Computed values

Task: estimate the r2SCAN+U result for LiSrVF6 [#163].
Answer: energy above hull (E_hull) 10 meV atom⁻¹ and D_calc 3.52 g/cc

Task: estimate the DFT (r2SCAN) result for La2Mg5Zn12 [R-3m].
Answer: imaginary part of the interband dielectric function at 0.5 eV 94, imaginary part of the interband dielectric function at 0.75 eV 72, imaginary part of the interband dielectric function at 1 eV 62, imaginary part of the interband dielectric function at 1.25 eV 50, imaginary part of the interband dielectric function at 1.5 eV 41 and imaginary part of the interband dielectric function at 2 eV 30

Q: What does DFT (r2SCAN) give for the (001) Mn2Pd9Br surface [#115]?
A: The workfunction is 5.24 eV.

Q: What does DFT (r2SCAN) give for the (001) La3Y13O24 surface [#5] (terminated by La3YO6 over YO2 and, on the other side, terminated by YO2 over Y2O, YO2 and O)?
A: The average surface energy is 1.16 J/m², the occupied surface-state energy relative to the VBM is 0.21 eV, the surface LUMO depth below the bulk conduction band minimum is 0.80 eV and the average tensile surface stress (τ11 + τ22)/2 is 0.6 N/m.